At the r²SCAN+rVV10 level, orthorhombic ZrSnTe₃ (Pnma) shows a V_zz at the Zr nucleus of -3.37 ×10²¹ V/m², an electric field gradient asymmetry η at the zirconium nucleus of 0.30, an absolute value of the nuclear quadrupole coupling constant of zirconium of 14.3 MHz, a highest pure quadrupole resonance frequency of zirconium of 4.23 MHz, a V_zz at the Sn nucleus of -7.18 ×10²¹ V/m² and an electric field gradient asymmetry η at the tin nucleus of 0.67.
According to derived from AMSET without the carriers' screening of phonons (r²SCAN's bands fitted to HSE06's, with spin-orbit coupling), and from the phonons' Boltzmann equation (r²SCAN), CuPN2 (I-42d) has a p-type zT_max at 600 K with κ_lat extrapolated from 300 K of 0.113.
According to r²SCAN+U, tetragonal FeTa₂O₆ (ferrous tantalate) (P4₂/mnm) has a net magnetic moment μ of 0.00 Bohr magnetons per atom.
At the PET-OMat-S (machine-learned potential) level, Ga3AlN4 (Pmm2) shows a mean atomic volume of 11.5 Å³/atom.
According to r2SCAN meta-GGA, rhombohedral La₃Au₃SbP₂H₃ (R3) has a largest normal-mode wavenumber at the simulation cell's Brillouin-zone center of 1217 cm⁻¹.
At the r2SCAN meta-GGA level, tetragonal ScFeNiGe₂ (I4̄m2) shows an absolute value of the nuclear quadrupole coupling constant of germanium of 20.5 MHz and a highest pure quadrupole resonance frequency of germanium of 3.19 MHz.
At the r2SCAN meta-GGA level, LaRh2Zn4 (P42/mnm) shows an unscreened intraband plasma energy of 4.74 eV, a minimum unscreened ħω_p over polarizations of 4.27 eV, a ħω of the lowest plasmon of 11.72 eV, a −Re(ε)/Im(ε) at a wavelength of 633 nm of 0.14, a fraction of incident sunlight absorbed by an opaque specimen of 38 % and a fraction of daylight transmitted by a 10-nm-thick film of 22 %.
According to r2SCAN meta-GGA, cubic TiPtZnIn (F4̄3m) (on the lattice of TiNiZnIn) has a lowest q = 0 optical phonon frequency ν_opt (minus sign if imaginary) of 128.0 cm⁻¹.
According to r²SCAN+rVV10 with HSE06 band edges, orthorhombic antimony trisulfide (100) on a scheelite calcium tungstate (001) substrate has a valence band offset (Sb₂S₃ relative to CaWO₄) of 2.68 eV and a conduction band offset (Sb₂S₃ relative to CaWO₄) of -1.12 eV.
According to MACE-MPA-0 (machine-learned potential), Mg3ZnSe4 (P-43m) has a lowest q = 0 optical phonon frequency ν_opt (minus sign if imaginary) of 71.78 cm⁻¹.
According to r2SCAN meta-GGA, tetragonal ScRh₂Pt (P4/mmm) has a C11 of 314 GPa, a C12 of 156 GPa, a C13 of 164 GPa, a C33 of 304 GPa, a C44 of 138 GPa and a C66 of 134 GPa.
According to r2SCAN meta-GGA, hexagonal Y₃NiPt₂Zn₃ (P6̄2m) has a mean atomic volume of 18.9 Å³/atom.
According to r²SCAN with HSE06 band edges, lithium replacing magnesium in inverse spinel magnesium gallium oxide (Imma) (in the growth that favours it most) (remark: further charges may be stable) has an energy of formation for net charge 0 with the electron chemical potential at the VBM of 1.88 eV and an energy of formation for net charge -1 with the electron chemical potential at the VBM of 3.43 eV.
According to r2SCAN meta-GGA, the (001) surface of LaOBr (P4/nmm) (ending in Br over La) has a surface formation energy of 0.09 J/m2.
At the r2SCAN meta-GGA level, tetragonal Pt₁₂ZnSb₃ (P4/mmm) shows an unscreened intraband plasma energy of 2.53 eV, a minimum unscreened ħω_p over polarizations of 1.97 eV, a ħω of the lowest plasmon of 22.63 eV, a fraction of incident sunlight absorbed by an opaque specimen of 44 %, a fraction of daylight transmitted by a 10-nm-thick film of 10 % and a hyperbolic bandwidth of 0.00 eV.
At the r2SCAN meta-GGA level, monoclinic TbMo₂SbO₉ (C2/c) shows a CBM effective mass of 2.70 m_e.
According to r²SCAN+SOC, tetragonal HfZr₂CN₂ (I4mm) has a calculated band gap of 0.00 eV.
At the r2SCAN meta-GGA level, orthorhombic ordered Ba₀.₅Sr₁.₅Sn (Pmc2₁) shows a phonon cutoff frequency of 144 cm⁻¹, a zone-center wavenumber ν_LO of the highest longitudinal mode of 144 cm⁻¹, an average phonon frequency of 86 cm⁻¹, a Debye temperature from the first moment of the phonon density of states of 165 K, a widest phononic band gap of 0 cm⁻¹ and a phonon zero-point energy E_ZP of 16.0 meV atom⁻¹.
According to DFT-LDA, cadmium replacing copper (site 1 of 2) in kesterite-type copper zinc tin selenide (1 in 8) has a calculated largest gap near E_F of 0.317 eV and a calculated HOMO-LUMO gap of 0.000 eV. In the lab, undoped Cu2ZnSnSe4 (I-4) shows a band gap of 1.0 eV (direct).
At the r²SCAN+D3(BJ)-ATM level, monoclinic BaAgAuF₆ (C2) (+2.25% shear strain between [001] and [010]) shows a calculated min. direct gap of 0.832 eV.
At the r2SCAN meta-GGA level, cubic Cr₂GeS₄ (Fd3̄m) shows a small-sphere absorption in water over the 400–700 nm range of 11 μm²/μm³ and a small-sphere absorption in water over the 700–1350 nm range of 6.6 μm²/μm³.
According to r²SCAN+U, orthorhombic NiScO₃ (Cmcm) has a ρ of 4.71 g/cm³, an energy relative to competing phases of 133 meV atom⁻¹ and a D(E_F) of 0.04 per eV per atom.
According to r2SCAN meta-GGA, RuP3 (P-1) has an electronic dielectric constant of 15.6, an ε_ionic of 5.05, an index of refraction of 3.95, a refractive index anisotropy (Δn) of 0.198, a sub-bandgap reflectance of 0.355 and an electronic polarisability of 12.1 Å³ per formula unit.
According to r2SCAN meta-GGA, NaLiZnF4 (Cmcm) has a ⟨V_Bader⟩(Na) of 7.8 Å^3, a ⟨V_Bader⟩(Li) of 3.0 Å^3, a ⟨V_Bader⟩(Zn) of 11.4 Å^3 and a ⟨V_Bader⟩(F) of 16.2 Å^3.
At the HSE06 hybrid DFT level, monoclinic Co₂P₂O₇ (dicobalt diphosphate) (C2/m) shows a Co-site bond length averaged over the 6 nearest neighbours of 2.140 Å.
At the r2SCAN meta-GGA level, cubic Mn₂Co₂₁B₆ (Fm3̄m) (at 300 K) shows a median phonon mean free path for heat conduction of 24 nm, a median v_g of heat-carrying phonons of 3.1 km s⁻¹ and a median lifetime of heat-carrying phonons of 8.2 ps.
At the HSE06 hybrid DFT level, rhombohedral Sr₂AsBr (R3̄m) shows a calculated E_g (direct) of 2.08 eV.
According to r2SCAN meta-GGA, monoclinic Ti₃Rh₂Pd₂ (C2/m) has a DOS at the Fermi level of 0.79 per eV per atom.
At the r2SCAN meta-GGA level, diffusion of tantalum-site vanadium via tantalum vacancies in WC-type tantalum(III) nitride shows an E_mig within the (0 0 1) plane of 3.42 eV, a highest saddle-point energy for solute jumps of 2.90 eV and a three-dimensional diffusion barrier (upper limit) of 4.09 eV.
At the r2SCAN meta-GGA level, Sr5Cu2Ga (I4/mcm) shows a plasma energy of 2.00 eV, a Fermi velocity v_F (rms) of 2.82 ×10⁵ m/s, a product of resistivity and mean free path of 37.5 ×10⁻¹⁶ Ω m², a lowest plasma frequency ω_p of 1.97 eV, a ħω_p (max) of 2.06 eV and an electrical resistivity times electron mean free path (ρ·λ) for transport along the best axis of 36.3 ×10⁻¹⁶ Ω m².
At the r²SCAN + spin-orbit coupling level, AgGa(SeO4)2 (C2/m) shows an E_g (r2SCAN+SOC) of 1.78 eV.
According to r²SCAN+rVV10, NaCeCuTe3 (Cmcm) has a Ce 5d PDOS per atom integrated over occupied states of 2.3, a Ce 4f PDOS per atom integrated over occupied states of 1.1, an occupied Ce 4f band center relative to the valence band maximum of -0.60 eV, a Cu 3d PDOS per atom integrated over occupied states of 9.8, an occupied Cu 3d band center relative to the valence band maximum of -2.09 eV and a Te 5s PDOS per atom integrated over occupied states of 1.7.